Calculated properties

Compound  Symmetry  Case  Method  Result
rhombohedral C2 Mg1 Mn1 O6  R-3  -  HSE06 hybrid DFT  calculated Eg (direct) 5.73 eV
srebrodolskite (Ca2Fe2O5)  -  -  revPBE  calculated Eg (direct) 0.54 eV
trigonal Ba1 Nb1 O6 U1  P-31c  -  HSE06 hybrid DFT  calculated Eg (direct) 3.32 eV
Ca2YMoO5N  Cmc21  -  HSE06 hybrid DFT  calculated Eg (direct) 4.26 eV; calculated band gap with SOC 4.12 eV
rhombohedral O6 Ta3 Ti1  R-3  no spin  HSE06 hybrid DFT  calculated Eg (direct) 1.42 eV; mass per unit volume 8.80 g/cm³
CsK2CeI6  R3  -  HSE06 hybrid DFT  calculated Eg (direct) 4.40 eV
Ba2ZrSe2S2  I4/mmm  -  HSE06 hybrid DFT  calculated Eg (direct) 1.15 eV; calculated band gap with SOC 1.06 eV
C10H8N2O7P2Sn3  P-1  -  HSE06 hybrid DFT  calculated Eg (direct) 2.86 eV; calculated band gap with SOC 2.69 eV; calculated min. direct gap (incl. SOC) 2.86 eV